Computed values

## double perovskite Sr2CdTeO6
r2SCAN results
volume of the unit cell (20 atoms): 274.8 Å³

## KCu2NbSe4 (Ama2)
r2SCAN results
volume of the unit cell: 838.1 Å³
number of formula units Z: 4

## Pb2LaS3 (#164)
LDA results
volume of the unit cell (6 atoms): 152.7 Å³
volume per atom: 25.46 Å³

## LiCeIr (#62)
r2SCAN results
volume of the unit cell (Z = 4): 232.3 Å³

## Pt5Ag4 (I4/mmm)
r2SCAN results
volume of the unit cell (Z = 2): 288.1 Å³
volume per atom: 16.01 Å³

## Cd5SeTe4 (#160)
HISS results
volume of the unit cell (hexagonal axes): 1004 Å³
number of formula units Z: 3
volume per atom: 33.45 Å³

## BAs (#194)
LDA results
volume of the unit cell (4 atoms): 70.56 Å³

## AgScV2Te4 (#10)
r2SCAN results
volume of the unit cell: 198.3 Å³
number of atoms in the cell: 8

## CuSbBr (R-3m)
r²SCAN+rVV10 results
volume of the unit cell (hexagonal axes): 474.3 Å³
number of formula units Z: 6
volume per atom: 26.35 Å³

## Heusler Cu2ZrAl (Fm-3m)
PBE results
volume of the unit cell: 244.2 Å³
number of atoms in the cell: 16
volume per atom: 15.26 Å³

## Hg4CdSe4Te (#44)
PET-OMat-S+D3(BJ) (machine-learned potential) results
volume of the unit cell: 609.9 Å³
number of formula units Z: 2

## Ni6Sc2O9 (P-31m)
r²SCAN+U results
volume of the unit cell: 170.7 Å³
number of atoms in the cell: 17

## Ni3GeSi5 (#44)
r2SCAN results
volume of the unit cell: 241.4 Å³
number of formula units Z: 2

## MgZnO2 (#26)
PBEsol+D3(BJ) results
volume of the unit cell: 93.86 Å³
number of formula units Z: 2
volume per atom: 11.73 Å³

## Cs2Cr2O7 (C2/c)
r2SCAN results
volume of the unit cell (44 atoms): 881.3 Å³

## TaNbC2 (#187)
PBEsol results
volume of the unit cell: 45.37 Å³
number of formula units Z: 1

## NbMoSi4 (#67)
PBE results
volume of the unit cell: 341.2 Å³
number of formula units Z: 4

## Sr9Ag2Cd4O14 (#12)
HSE06 results
volume of the unit cell (Z = 2): 993.5 Å³

## GdCo2In (#51)
r2SCAN results
volume of the unit cell (8 atoms): 147.4 Å³

## HfTi3O8 (I-42m)
PET-OMAD-S (machine-learned potential) results
volume of the unit cell: 240.3 Å³
number of atoms in the cell: 24
volume per atom: 10.01 Å³

## ordered Mg0.375Zn0.625O (#38)
rigid-ion Morse (force field) results
volume of the unit cell (32 atoms): 394.2 Å³

## κ-Fe3AlC (#221)
PBEsol results
volume of the unit cell: 51.17 Å³
number of atoms in the cell: 5

## TiTa2C3 (#164)
MACE-MPA-0 (machine-learned potential) results
volume of the unit cell (Z = 1): 64.93 Å³
volume per atom: 10.82 Å³

## ordered Cd0.75Hg0.25Se (#6)
MACE-MPA-0 (machine-learned potential) results
volume of the unit cell: 244.0 Å³
number of atoms in the cell: 8
volume per atom: 30.49 Å³

## SrHg3Ti4O12 (C2/m)
r2SCAN results
volume of the unit cell: 552.0 Å³
number of formula units Z: 2

## Hg3Sb2S2Cl8 (#12)
SevenNet-l3i5+D3(BJ) (machine-learned potential) results
volume of the unit cell (30 atoms): 793.8 Å³
volume per atom: 26.46 Å³

## In8S (I4/mmm)
r2SCAN results
volume of the unit cell (18 atoms): 466.9 Å³

## Ti6Al2O (Fm-3m)
r2SCAN results
volume of the unit cell: 539.6 Å³
number of atoms in the cell: 36
volume per atom: 14.99 Å³

## Ca2Pd2Pt2P3 (#119)
r2SCAN results
volume of the unit cell (Z = 2): 321.3 Å³

## Zr2Ti2Ag (#65)
EAM (force field) results
volume of the unit cell: 396.0 Å³
number of atoms in the cell: 20

## Mg4SSe2Te (#40)
BLYP results
volume of the unit cell: 912.2 Å³
number of formula units Z: 4

## TaW4SiB2 (I4/mcm)
r2SCAN results
volume of the unit cell: 410.6 Å³
number of formula units Z: 4